Calculated properties

At the r2SCAN level, Ag9Au [P4/mmm] shows a unit cell volume (10 atoms) of 173.0 Å³.
According to r2SCAN, Cu2InGaSe4 [I-4] has a unit cell volume of 402.7 Å³, a number of atoms in the cell of 16 and a volume per atom of 25.17 Å³.
According to PET-OMat-S (machine-learned potential), orthorhombic YFeO3 [Pnma] has a cell volume V of 232.3 Å³, a number of formula units Z of 4 and a volume per atom of 11.62 Å³.
At the HSE06 level, Sc6Co3As2P [C2] shows a cell volume of 405.7 Å³ and a number of atoms in the cell of 24.